{"compound": "LaMg4Co", "space_group": "Pmma", "method": "r²SCAN", "plasma frequency [eV]": 3.25, "rms Fermi velocity [×10⁵ m/s]": 4.48, "resistivity times mean free path [×10⁻¹⁶ Ω m²]": 22.4, "lowest plasma frequency [eV]": 2.82, "highest plasma frequency [eV]": 3.87, "resistivity times mean free path along best axis [×10⁻¹⁶ Ω m²]": 16.5}
{"compound": "tetragonal CaLaPd4Si4", "space_group": "P4/mmm", "method": "r²SCAN", "plasma frequency [eV]": 4.76, "rms Fermi velocity [×10⁵ m/s]": 5.44, "resistivity times mean free path [×10⁻¹⁶ Ω m²]": 12.5, "lowest plasma frequency [eV]": 4.55, "highest plasma frequency [eV]": 5.16, "resistivity times mean free path along best axis [×10⁻¹⁶ Ω m²]": 12.0}